Simulation summary

crystal, space group, system, method, remark, result
Ca3Ga2N4, C2/m, -, DFT-r2SCAN, without LO-TO splitting, highest Γ-point phonon frequency 653 cm⁻¹
Mg4Te3Se, R3m, hole transport, r2SCAN + SOC, -, thermopower at room temperature for a doping level of 1e+18 cm⁻³ 456 uV/K; thermopower at room temperature for a doping level of 1e+19 cm⁻³ 260 uV/K; thermopower at room temperature for a doping level of 1e+20 cm⁻³ 87 uV/K; thermopower at room temperature for a doping level of 1e+21 cm⁻³ 49 uV/K
chalcopyrite ZnSnN2, -, "+1% (001) biaxial strain, out-of-plane dimension fixed", DFT-r2SCAN, -, strain energy 2.637 meV/atom; half-trace of the in-plane stress tensor (compression negative) 3.068 GPa
Ce3CBi, Pm-3m, -, DFT-r2SCAN, -, Drude plasma frequency 3.46 eV; root-mean-square Fermi velocity 2.82 ×10⁵ m/s; ρ0λ product 14.3 ×10⁻¹⁶ Ω m²; spin polarisation of the current -39 %
TaMn2Ni9, P4/mmm, -, DFT-r2SCAN, -, wavelength of the dip in R(λ) 720 nm; R at the reflectance dip 58 %
low-temperature Na2Ti3Cl8, -, -, r2SCAN+rVV10, -, ρ 2.77 g/cm³; formation energy ΔEcp relative to the most competing phases 35 meV/atom; cohesive energy 4.05 eV atom⁻¹
Rh5Ni, P4/mmm, under uniaxial strain of +1% in the [001] direction, DFT-r2SCAN, -, average volume per atom 13.2 A^3/atom
Ti9In3O2, C2, -, DFT-r2SCAN, -, magnetization M 0.00 μB/atom
Cs2S5, C2/m, -, DFT-r2SCAN, -, formation energy from the elements -0.66 eV atom⁻¹
CuSc2NpO8, C2/m, -, r2SCAN + SOC, -, spin splitting ΔEVB 0.00 meV; k-linear spin-splitting coefficient of the valence band 0.00 eV Å; conduction-band spin splitting 0.00 meV; spin-splitting strength α in the conduction band 0.00 eV Å
SrPtSi3, I4mm, -, DFT-r2SCAN, -, dimensionless electron–phonon coupling (EPC) strength λ 0.51; share of the total EPC constant due to the three lowest-frequency phonon branches 21 %; Tc 1.7 K; Tc (anisotropic) 1.8 K; critical temperature Tc estimated with McMillan's equation 2.0 K; Tc^AD 2.0 K
Rh3Ir, Pm-3m, under uniaxial strain of -3% in the [001] direction, DFT-PBEsol, without LO-TO splitting, highest Γ-point phonon frequency 248 cm⁻¹